First-principles data

GePS [P2221] was studied in r2SCAN meta-GGA, where its total magnetic moment equals 0.00 μB per formula unit.

Within r2SCAN meta-GGA, PuNiAsN [P4/nmm] is found to have a net moment of 0.00 μB/formula unit.

Within r2SCAN+U, KCoPdF6 [P2/m] is found to have a magnetic moment of 0.00 μB/formula unit.

Within r2SCAN meta-GGA, CaAlSi [Cmcm] is found to have a total magnetic moment of 0.00 μB/formula unit.

Cs3NiS3 [C2/m] was studied in r2SCAN meta-GGA, where its total magnetic moment per formula unit equals 0.00 μB.

Within r2SCAN meta-GGA, Li2MnSiO4 [Fmm2] is found to have a net moment per formula unit of 0.00 μB.

Mg2ZnTe2S [Cmc21] was studied in HSE06 hybrid DFT, where its total magnetic moment equals 0.00 μB/formula unit.

Within r2SCAN meta-GGA, Ir3Fe3Cu2 [Cmmm] (remark: another spin order may be lower) is found to have a net magnetic moment of 11.57 μB per formula unit.